Calculated properties

r²SCAN+rVV10 predicts that BiSn3Se6 (space group P21/m) has a unit cell volume (Z = 2) of 552.2 Å³ and a volume per atom of 27.61 Å³.

r²SCAN+U+rVV10 predicts that WV$_{2}$O$_{7}$ (space group #14) has a unit cell volume (40 atoms) of 420.0 Å³.

r²SCAN+rVV10 gives Ir$_{2}$Y$_{3}$Mg (space group #123) a unit cell volume of 133.5 Å³ and a number of atoms in the cell of 6.

PW91 predicts that Ta$_{2}$Br (space group #12) has a unit cell volume of 117.9 Å³ and a number of formula units Z of 2.

r2SCAN meta-GGA predicts that Bi5Sc3O12 (space group I-43m) has a unit cell volume of 1212 Å³, a number of atoms in the cell of 80 and a volume per atom of 15.15 Å³.

r2SCAN meta-GGA predicts that Nb$_{36}$O$_{37}$ (space group #65) has a unit cell volume of 1812 Å³ and a number of atoms in the cell of 146.

PBE+U predicts that LiLa4VO8 (space group Cmmm) has a unit cell volume of 379.7 Å³ and a number of atoms in the cell of 28.

r2SCAN meta-GGA gives Zn$_{9}$Ni$_{3}$La (space group #12) a unit cell volume of 379.9 Å³ and a number of formula units Z of 2.

DFT (PBEsol) predicts that Al$_{2}$NiIr$_{2}$Zr$_{3}$Mg (space group #38) has a unit cell volume (18 atoms) of 304.4 Å³ and a volume per atom of 16.91 Å³.

MACE-MPA-0 (machine-learned potential) gives HfTi2O6 (space group Cm) a unit cell volume (Z = 2) of 217.5 Å³.

DFT (PBE) gives OsRe$_{3}$ (space group #221) a unit cell volume of 59.24 Å³ and a number of atoms in the cell of 4.

r2SCAN meta-GGA predicts that δ-InNi has a unit cell volume of 30.20 Å³ and a number of atoms in the cell of 2.

r2SCAN meta-GGA predicts that BiTa$_{2}$Li$_{3}$O$_{9}$ (space group #164) has a unit cell volume (15 atoms) of 190.5 Å³.

PET-OMat-S (machine-learned potential) gives CoRhZr$_{2}$ (space group #166) a unit cell volume (hexagonal axes, Z = 3) of 205.7 Å³ and a volume per atom of 17.14 Å³.

r²SCAN+rVV10 gives AlAgGeSe$_{4}$ (space group #82) a unit cell volume of 347.5 Å³ and a number of formula units Z of 2.

DFT-LDA gives Pt$_{4}$Ir (space group #87) a unit cell volume of 146.6 Å³, a number of formula units Z of 2 and a volume per atom of 14.66 Å³.